DFT results

According to MACE-MPA-0 (machine-learned potential), In4GaB2As7 (Imm2) has a lowest q = 0 optical phonon frequency ν_opt (minus sign if imaginary) of 37.61 1/cm.

According to r2SCAN, SiC (P63mc) has a pressure coefficient of the highest-frequency mode of 4.6 cm-1/GPa, a Grüneisen parameter of the highest-frequency mode of 1.07, a lowest mode Grüneisen constant from 50 cm-1 upwards of -0.04 and a volumetric elastic modulus of 228 GPa. Experimentally, SiC (phase not stated) has a bulk modulus of 224 GPa.

At the PBEsol level, MgHg2Zn2Te5 (R3m) (R3m configuration, 21% heteroatomic pairs) shows a mean atomic volume of 31.7 Å^3/atom.

According to r2SCAN, NiV5S8 (F-43m) has a fractional change in magnetic moment per fractional change in volume of 1.12 and a B of 93.0 GPa.

According to r2SCAN, La2InSi (Amm2) has a 11 component of the elastic stiffness tensor in Voigt notation of 110 GPa, a 12 component of the elastic stiffness tensor in Voigt notation of 38.4 GPa, a 13 component of the elastic stiffness tensor in Voigt notation of 30.3 GPa, a 22 component of the elastic stiffness tensor in Voigt notation of 95.0 GPa, a 23 component of the elastic stiffness tensor in Voigt notation of 39.4 GPa and a 33 component of the elastic stiffness tensor in Voigt notation of 112 GPa.

According to r2SCAN, AuCrSnSe3 (Cmcm) has a theoretical VBM–CBM gap of 0.00 eV.

At the r2SCAN+rVV10 with HSE06 band edges level, the Va_Ge defect in Cu2CdGeTe4 (I-42m) (remark: further charges may be stable) shows a zero-phonon transition energy for hole capture by the q = +1 defect of 0.38 eV, a lattice relaxation energy for hole capture by the +1 charge state of 0.18 eV, a ⟨ħω⟩ (h⁺ capture, initial q = +1) of 11 meV, a Huang–Rhys factor (lower bound) for hole capture in the +1 charge state of 16.1 and a classical nonradiative hole-trapping barrier (defect charge +1 before capture) of 0.06 eV.

At the r2SCAN+rVV10 level, In2Sn2Te5 (C2/m) shows an energy spacing of the two uppermost valence bands of 1.02 eV.

At the HSE06 level, the neutral Zr_Ta defect in Zr3TaN4 (R-3m) (32 atoms per supercell) shows an electronic DOS in a window of about ±0.4 eV centered on the Fermi energy of 0.290 states/eV per atom.

According to HSE06, BaCN2 (P3121) has a theoretical lowest direct bandgap of 4.34 eV and a theoretical band gap with SOC of 4.24 eV.

According to HSEsol, Ba2Sb2Te5 (P21) has a theoretical VBM–CBM gap of 0.51 eV.

According to r2SCAN, Fe5O8 (P4332) has a mean atomic volume of 10.9 Å^3/atom.

According to r2SCAN+U, BaTi6O12 (P-1) has an electron effective mass at 18° from the normal to the ac plane of 3.6 mₑ, an electron effective mass along a direction 8° from [1−11] of 4.9 mₑ and an electron effective mass along a direction 8° from [10−1] of 14 mₑ.

At the r2SCAN level, 119Sn Mössbauer spectroscopy of Ca2CuSn2 (C2/m) shows a mean IS (vs. CaSnO3 or SnO2) of 1.91 mm/s.

At the rev-vdW-DF2 level, In4AuSb5 (Imm2) shows a mean atomic volume of 35.4 Å^3/atom.

According to TPSS, CdHgZn4Se6 (P3m1) has a theoretical VBM–CBM gap of 0.40 eV.